{"formula": "IrNi₈", "sg": "I4/mmm", "xc": "r2SCAN", "isochoric heat capacity (50 K) [J/(mol K)]": 36.0, "isochoric heat capacity (100 K) [J/(mol K)]": 119.7, "isochoric heat capacity (200 K) [J/(mol K)]": 188.1, "isochoric heat capacity (298 K) [J/(mol K)]": 207.0, "isochoric heat capacity (600 K) [J/(mol K)]": 219.6, "isochoric heat capacity (1000 K) [J/(mol K)]": 223.2}
{"formula": "BaCuSe₂O₆", "sg": "C2/c", "xc": "r2SCAN", "isochoric heat capacity (50 K) [J/(mol K)]": 56, "isochoric heat capacity (100 K) [J/(mol K)]": 106, "isochoric heat capacity (200 K) [J/(mol K)]": 162, "isochoric heat capacity (298 K) [J/(mol K)]": 194, "isochoric heat capacity (600 K) [J/(mol K)]": 231, "isochoric heat capacity (1000 K) [J/(mol K)]": 242}
{"formula": "lithium orthogermanate (Li4GeO4)", "sg": "Cmcm", "xc": "r2SCAN", "isochoric heat capacity (50 K) [J/(mol K)]": 9.9, "isochoric heat capacity (100 K) [J/(mol K)]": 43.2, "isochoric heat capacity (200 K) [J/(mol K)]": 113.4, "isochoric heat capacity (298 K) [J/(mol K)]": 156.6, "isochoric heat capacity (600 K) [J/(mol K)]": 203.4, "isochoric heat capacity (1000 K) [J/(mol K)]": 216.0}
{"formula": "MnMg₂CaSe₄", "sg": "I4/mmm", "xc": "r2SCAN", "isochoric heat capacity (50 K) [J/(mol K)]": 68.0, "isochoric heat capacity (100 K) [J/(mol K)]": 138.4, "isochoric heat capacity (200 K) [J/(mol K)]": 180.0, "isochoric heat capacity (298 K) [J/(mol K)]": 190.4, "isochoric heat capacity (600 K) [J/(mol K)]": 196.8, "isochoric heat capacity (1000 K) [J/(mol K)]": 198.4}
{"formula": "Sr2Te3O8", "sg": "C2/c", "xc": "r2SCAN", "isochoric heat capacity (50 K) [J/(mol K)]": 77, "isochoric heat capacity (100 K) [J/(mol K)]": 144, "isochoric heat capacity (200 K) [J/(mol K)]": 220, "isochoric heat capacity (298 K) [J/(mol K)]": 259, "isochoric heat capacity (600 K) [J/(mol K)]": 303, "isochoric heat capacity (1000 K) [J/(mol K)]": 316}
{"formula": "InSbS", "sg": "Cm", "xc": "r²SCAN+rVV10", "isochoric heat capacity (50 K) [J/(mol K)]": 29.4, "isochoric heat capacity (100 K) [J/(mol K)]": 50.7, "isochoric heat capacity (200 K) [J/(mol K)]": 66.3, "isochoric heat capacity (298 K) [J/(mol K)]": 70.8, "isochoric heat capacity (600 K) [J/(mol K)]": 73.8, "isochoric heat capacity (1000 K) [J/(mol K)]": 74.4}
{"formula": "Al₂GeS", "sg": "I4̄2d", "xc": "r2SCAN", "isochoric heat capacity (50 K) [J/(mol K)]": 18.0, "isochoric heat capacity (100 K) [J/(mol K)]": 44.0, "isochoric heat capacity (200 K) [J/(mol K)]": 75.6, "isochoric heat capacity (298 K) [J/(mol K)]": 87.2, "isochoric heat capacity (600 K) [J/(mol K)]": 96.4, "isochoric heat capacity (1000 K) [J/(mol K)]": 98.4}
{"formula": "GaIn₂BiS₆", "sg": "P2₁/m", "xc": "r²SCAN+rVV10", "isochoric heat capacity (50 K) [J/(mol K)]": 68, "isochoric heat capacity (100 K) [J/(mol K)]": 139, "isochoric heat capacity (200 K) [J/(mol K)]": 207, "isochoric heat capacity (298 K) [J/(mol K)]": 229, "isochoric heat capacity (600 K) [J/(mol K)]": 244, "isochoric heat capacity (1000 K) [J/(mol K)]": 247}
{"formula": "TiSe3", "sg": "P21/m", "xc": "r²SCAN+rVV10", "isochoric heat capacity (50 K) [J/(mol K)]": 31.6, "isochoric heat capacity (100 K) [J/(mol K)]": 63.6, "isochoric heat capacity (200 K) [J/(mol K)]": 86.8, "isochoric heat capacity (298 K) [J/(mol K)]": 93.6, "isochoric heat capacity (600 K) [J/(mol K)]": 98.0, "isochoric heat capacity (1000 K) [J/(mol K)]": 99.2}
{"formula": "GeV₂O₄F₂", "sg": "Pnma", "xc": "r²SCAN+U", "isochoric heat capacity (50 K) [J/(mol K)]": 17.1, "isochoric heat capacity (100 K) [J/(mol K)]": 59.4, "isochoric heat capacity (200 K) [J/(mol K)]": 127.8, "isochoric heat capacity (298 K) [J/(mol K)]": 165.6, "isochoric heat capacity (600 K) [J/(mol K)]": 206.1, "isochoric heat capacity (1000 K) [J/(mol K)]": 216.9}
{"formula": "anti-K2NiF4-type Ca₄As₂O", "xc": "r2SCAN", "isochoric heat capacity (50 K) [J/(mol K)]": 47.6, "isochoric heat capacity (100 K) [J/(mol K)]": 105.0, "isochoric heat capacity (200 K) [J/(mol K)]": 147.0, "isochoric heat capacity (298 K) [J/(mol K)]": 160.3, "isochoric heat capacity (600 K) [J/(mol K)]": 170.8, "isochoric heat capacity (1000 K) [J/(mol K)]": 172.9}
{"formula": "MnLa₂BaSe₅", "sg": "I4/mcm", "xc": "r²SCAN+rVV10", "isochoric heat capacity (50 K) [J/(mol K)]": 108.0, "isochoric heat capacity (100 K) [J/(mol K)]": 173.7, "isochoric heat capacity (200 K) [J/(mol K)]": 207.9, "isochoric heat capacity (298 K) [J/(mol K)]": 216.9, "isochoric heat capacity (600 K) [J/(mol K)]": 222.3, "isochoric heat capacity (1000 K) [J/(mol K)]": 224.1}
{"formula": "lithium metaborate dihydrate (LiB(OH)4)", "sg": "Pbca", "xc": "r2SCAN", "isochoric heat capacity (50 K) [J/(mol K)]": 13, "isochoric heat capacity (100 K) [J/(mol K)]": 36, "isochoric heat capacity (200 K) [J/(mol K)]": 78, "isochoric heat capacity (298 K) [J/(mol K)]": 113, "isochoric heat capacity (600 K) [J/(mol K)]": 173, "isochoric heat capacity (1000 K) [J/(mol K)]": 203}
{"formula": "La₃ONS₂", "sg": "C2/m", "xc": "r2SCAN", "isochoric heat capacity (50 K) [J/(mol K)]": 40.6, "isochoric heat capacity (100 K) [J/(mol K)]": 92.4, "isochoric heat capacity (200 K) [J/(mol K)]": 139.3, "isochoric heat capacity (298 K) [J/(mol K)]": 156.1, "isochoric heat capacity (600 K) [J/(mol K)]": 169.4, "isochoric heat capacity (1000 K) [J/(mol K)]": 172.9}
{"formula": "rhombohedral ULu₆O₁₂", "xc": "r2SCAN", "isochoric heat capacity (50 K) [J/(mol K)]": 78, "isochoric heat capacity (100 K) [J/(mol K)]": 177, "isochoric heat capacity (200 K) [J/(mol K)]": 312, "isochoric heat capacity (298 K) [J/(mol K)]": 380, "isochoric heat capacity (600 K) [J/(mol K)]": 446, "isochoric heat capacity (1000 K) [J/(mol K)]": 464}
{"formula": "Fe₁₀O₁₁", "sg": "P1̄", "xc": "r²SCAN+U", "isochoric heat capacity (50 K) [J/(mol K)]": 50, "isochoric heat capacity (100 K) [J/(mol K)]": 178, "isochoric heat capacity (200 K) [J/(mol K)]": 357, "isochoric heat capacity (298 K) [J/(mol K)]": 433, "isochoric heat capacity (600 K) [J/(mol K)]": 498, "isochoric heat capacity (1000 K) [J/(mol K)]": 514}